- V4SrK2O12 [P4/nbm]: r2SCAN m_e* (DOS) 8.1 m_0, N_c at room temperature 5.8e+20 cm⁻³, energy difference between the first and second conduction bands 0.00 eV, m_h 11 m_0, hole DOS mass m_dh 11 m_0, valence band effective density of states N_v at room temperature 8.8e+20 cm⁻³
- CuCoZr4As2 [Pm]: r2SCAN density of states at the Fermi level 0.59 per eV per atom
- AlZn3Ba2Ge4 [P-4m2]: r2SCAN volume-normalized absorption cross section of a small nanosphere in water (400–700 nm) 11 μm²/μm³, volume-normalized absorption cross section of a small nanosphere in water (700–1350 nm) 5.9 μm²/μm³
- ordered GaSb0.5P0.5 [I-42d], phosphorus-on-gallium antisite (P_{Ga}): r²SCAN with HSE06 band edges (−/2−) charge transition level above the VBM 1.37 eV, (−/2−) charge transition level below the CBM 0.23 eV
- B4N2PSb [Cm]: r²SCAN+rVV10 volume per atom 11 Å^3/atom
- GdOCl [P4/nmm], +3% uniaxial strain along [001]: B3LYP maximum spin magnetic moment on a single atom 6.841 Bohr magnetons
- CoMg4Y [Pmma]: r2SCAN shear elastic modulus 29.6 GPa, Young's modulus of elasticity 73.9 GPa, Poisson's ratio σ 0.25, ρ 3.13 g/cm3, hydrostatic bulk modulus 49.3 GPa, universal anisotropy index A^U 1.9
- Al12Mg16P [R3m]: r2SCAN heat of formation 0.0 eV atom⁻¹